Calculated properties

La2Pd6Sb (space group #225); DFT-r2SCAN; volume of the unit cell (36 atoms) 739.8 Å³; volume per atom 20.55 Å³
W2ReTe3 (space group Pm); r2SCAN+rVV10; volume of the unit cell (Z = 2) 326.6 Å³; volume per atom 27.22 Å³
CaAgSeI (space group #166); SevenNet-0+D3(BJ) (machine-learned potential); volume of the unit cell (hexagonal axes) 677.1 Å³; number of formula units Z 6
V4Cr (space group #87); DFT-r2SCAN; volume of the unit cell 128.3 Å³; number of atoms in the cell 10
Sr2Zn2In2GaSn3 (space group #5); DFT-HSE06; volume of the unit cell 526.6 Å³; number of formula units Z 2
Sn4C3Ge (space group #215); DFT-PBE; volume of the unit cell (8 atoms) 154.6 Å³; volume per atom 19.32 Å³
TlPaF6 (space group R-3m); DFT-r2SCAN; volume of the unit cell (hexagonal axes, 24 atoms) 448.6 Å³; volume per atom 18.69 Å³
Ca2InPN4 (space group #31); DFT-PBEsol; volume of the unit cell 226.5 Å³; number of formula units Z 2; volume per atom 14.16 Å³
La2Cu2Sn (space group #65); DFT-r2SCAN; volume of the unit cell (Z = 2) 242.9 Å³
SrMgBi2 (space group #139); DFT-r2SCAN; volume of the unit cell (Z = 4) 514.6 Å³
Lu2NbVO8 (space group #119); MACE-MPA-0 (machine-learned potential); volume of the unit cell (Z = 2) 330.7 Å³
NbRhCoCu (space group #216); DFT (LDA); volume of the unit cell (Z = 4) 206.5 Å³; volume per atom 12.91 Å³